Computed values

Crystal, Symmetry, Functional, Result
Ba3AgO, "C2/m, no. 12", r2SCAN+rVV10, bare conduction-electron plasma energy Ep 1.89 eV; minimum unscreened plasma energy over polarizations 1.61 eV; energy of the lowest plasmon mode 3.46 eV; width of the transparency window above the plasmon 0.00 eV; quasi-static Q_LSPR (−ε1/ε2) at 633 nm 0.49; solar absorptance at zero transmittance 53 %
Y3Cu4Si4, Immm, r2SCAN, bare conduction-electron plasma energy Ep 3.73 eV; minimum unscreened plasma energy over polarizations 3.17 eV; energy of the lowest plasmon mode 15.56 eV; quasi-static Q_LSPR (−ε1/ε2) at 633 nm 0.07; solar absorptance at zero transmittance 47 %; visible transmittance T_vis at a film thickness of 10 nm 42 %
Ag2IrO5, "C2/c, no. 15", r2SCAN, bare conduction-electron plasma energy Ep 2.56 eV; minimum unscreened plasma energy over polarizations 1.02 eV; quasi-static Q_LSPR (−ε1/ε2) at 633 nm 0.68; solar absorptance at zero transmittance 42 %; visible transmittance T_vis at a film thickness of 10 nm 51 %; width of the hyperbolic region 0.00 eV
CoRh4Al5, "P4/mmm, no. 123", r2SCAN, bare conduction-electron plasma energy Ep 4.29 eV; minimum unscreened plasma energy over polarizations 3.71 eV; energy of the lowest plasmon mode 20.05 eV; solar absorptance at zero transmittance 47 %; visible transmittance T_vis at a film thickness of 10 nm 32 %; width of the hyperbolic region 0.00 eV
Pd5AgAu6, Cmmm, r2SCAN, bare conduction-electron plasma energy Ep 5.85 eV; minimum unscreened plasma energy over polarizations 5.11 eV; energy of the lowest plasmon mode 22.23 eV; quasi-static Q_LSPR (−ε1/ε2) at 633 nm 0.41; solar absorptance at zero transmittance 35 %; visible transmittance T_vis at a film thickness of 10 nm 29 %
Y3Rh2Ga3, Cmcm, r2SCAN, bare conduction-electron plasma energy Ep 2.88 eV; minimum unscreened plasma energy over polarizations 1.98 eV; energy of the lowest plasmon mode 14.05 eV; quasi-static Q_LSPR (−ε1/ε2) at 633 nm 0.16; solar absorptance at zero transmittance 44 %; visible transmittance T_vis at a film thickness of 10 nm 31 %
VW5Mo2, I4/mmm, r2SCAN, bare conduction-electron plasma energy Ep 7.10 eV; energy of the lowest plasmon mode 15.61 eV; quasi-static Q_LSPR (−ε1/ε2) at 633 nm 0.05; solar absorptance at zero transmittance 37 %; visible transmittance T_vis at a film thickness of 10 nm 19 %; width of the hyperbolic region 0.00 eV
SmMn2Si2, I4/mmm, r2SCAN, bare conduction-electron plasma energy Ep 2.43 eV; minimum unscreened plasma energy over polarizations 2.16 eV; energy of the lowest plasmon mode 15.78 eV; solar absorptance at zero transmittance 52 %; visible transmittance T_vis at a film thickness of 10 nm 21 %; width of the hyperbolic region 0.00 eV
ZrTiRu, "Imma, no. 74", r2SCAN, bare conduction-electron plasma energy Ep 3.09 eV; minimum unscreened plasma energy over polarizations 2.75 eV; energy of the lowest plasmon mode 9.29 eV; solar absorptance at zero transmittance 39 %; visible transmittance T_vis at a film thickness of 10 nm 17 %; width of the hyperbolic region 0.00 eV
YAgGa5, "P4/mmm, no. 123", r2SCAN, bare conduction-electron plasma energy Ep 6.36 eV; minimum unscreened plasma energy over polarizations 5.17 eV; energy of the lowest plasmon mode 13.74 eV; quasi-static Q_LSPR (−ε1/ε2) at 633 nm 0.43; solar absorptance at zero transmittance 27 %; visible transmittance T_vis at a film thickness of 10 nm 16 %
Y2PdSn6, "Cmmm, no. 65", r2SCAN, bare conduction-electron plasma energy Ep 4.52 eV; minimum unscreened plasma energy over polarizations 2.96 eV; energy of the lowest plasmon mode 13.89 eV; quasi-static Q_LSPR (−ε1/ε2) at 633 nm 0.33; solar absorptance at zero transmittance 36 %; visible transmittance T_vis at a film thickness of 10 nm 21 %
MgPd14Bi, "P4/mmm, no. 123", r2SCAN, bare conduction-electron plasma energy Ep 3.64 eV; minimum unscreened plasma energy over polarizations 3.30 eV; quasi-static Q_LSPR (−ε1/ε2) at 633 nm 0.60; solar absorptance at zero transmittance 31 %; visible transmittance T_vis at a film thickness of 10 nm 24 %; width of the hyperbolic region 0.00 eV
Ti2CrIr, "P4/mmm, no. 123", r2SCAN, bare conduction-electron plasma energy Ep 4.26 eV; minimum unscreened plasma energy over polarizations 4.21 eV; energy of the lowest plasmon mode 14.08 eV; solar absorptance at zero transmittance 43 %; visible transmittance T_vis at a film thickness of 10 nm 15 %; width of the hyperbolic region 0.00 eV
Mg2GaBi, P4/mmm, r2SCAN, bare conduction-electron plasma energy Ep 7.57 eV; minimum unscreened plasma energy over polarizations 7.51 eV; energy of the lowest plasmon mode 12.99 eV; quasi-static Q_LSPR (−ε1/ε2) at 633 nm 0.61; solar absorptance at zero transmittance 24 %; visible transmittance T_vis at a film thickness of 10 nm 19 %
Cu3Ag, "Cmmm, no. 65", r2SCAN, bare conduction-electron plasma energy Ep 8.53 eV; minimum unscreened plasma energy over polarizations 8.43 eV; quasi-static Q_LSPR (−ε1/ε2) at 633 nm 1.7; solar absorptance at zero transmittance 18 %; visible transmittance T_vis at a film thickness of 10 nm 43 %; width of the hyperbolic region 0.00 eV
Zr2SnN, "R-3m, no. 166", r2SCAN, bare conduction-electron plasma energy Ep 5.55 eV; minimum unscreened plasma energy over polarizations 4.22 eV; energy of the lowest plasmon mode 15.40 eV; quasi-static Q_LSPR (−ε1/ε2) at 633 nm 0.19; solar absorptance at zero transmittance 38 %; visible transmittance T_vis at a film thickness of 10 nm 28 %
Zr2Pd2In, "P4_2/mnm, no. 136", r2SCAN, bare conduction-electron plasma energy Ep 3.03 eV; minimum unscreened plasma energy over polarizations 2.39 eV; energy of the lowest plasmon mode 13.05 eV; solar absorptance at zero transmittance 42 %; visible transmittance T_vis at a film thickness of 10 nm 19 %; width of the hyperbolic region 0.00 eV
Rh2ZnAl, "P4/mmm, no. 123", r2SCAN, bare conduction-electron plasma energy Ep 6.04 eV; minimum unscreened plasma energy over polarizations 5.73 eV; energy of the lowest plasmon mode 19.40 eV; quasi-static Q_LSPR (−ε1/ε2) at 633 nm 0.04; solar absorptance at zero transmittance 42 %; visible transmittance T_vis at a film thickness of 10 nm 30 %
Fe12CoGe3, "Pm-3m, no. 221", r2SCAN, bare conduction-electron plasma energy Ep 4.98 eV; quasi-static Q_LSPR (−ε1/ε2) at 633 nm 0.04; solar absorptance at zero transmittance 38 %; visible transmittance T_vis at a film thickness of 10 nm 22 %; average interband ε₂ between 800 and 2500 nm 28
HfZn12, "I4/mmm, no. 139", r2SCAN, bare conduction-electron plasma energy Ep 5.52 eV; minimum unscreened plasma energy over polarizations 5.12 eV; energy of the lowest plasmon mode 12.93 eV; solar absorptance at zero transmittance 37 %; visible transmittance T_vis at a film thickness of 10 nm 12 %; width of the hyperbolic region 0.00 eV
Y3Rh8Sn, "R3m, no. 160", r2SCAN, bare conduction-electron plasma energy Ep 3.29 eV; minimum unscreened plasma energy over polarizations 3.03 eV; energy of the lowest plasmon mode 10.11 eV; quasi-static Q_LSPR (−ε1/ε2) at 633 nm 0.57; solar absorptance at zero transmittance 33 %; visible transmittance T_vis at a film thickness of 10 nm 20 %
La3RuPd2, P4/mmm, r2SCAN, bare conduction-electron plasma energy Ep 3.90 eV; minimum unscreened plasma energy over polarizations 3.74 eV; energy of the lowest plasmon mode 10.80 eV; quasi-static Q_LSPR (−ε1/ε2) at 633 nm 0.00; solar absorptance at zero transmittance 43 %; visible transmittance T_vis at a film thickness of 10 nm 23 %
La3CuO, "Pnma, no. 62", r2SCAN, bare conduction-electron plasma energy Ep 2.07 eV; minimum unscreened plasma energy over polarizations 1.89 eV; energy of the lowest plasmon mode 7.73 eV; quasi-static Q_LSPR (−ε1/ε2) at 633 nm 0.65; solar absorptance at zero transmittance 39 %; visible transmittance T_vis at a film thickness of 10 nm 34 %
La6Ag5Zn, "Immm, no. 71", r2SCAN, bare conduction-electron plasma energy Ep 3.93 eV; minimum unscreened plasma energy over polarizations 3.83 eV; energy of the lowest plasmon mode 10.89 eV; quasi-static Q_LSPR (−ε1/ε2) at 633 nm 0.26; solar absorptance at zero transmittance 41 %; visible transmittance T_vis at a film thickness of 10 nm 32 %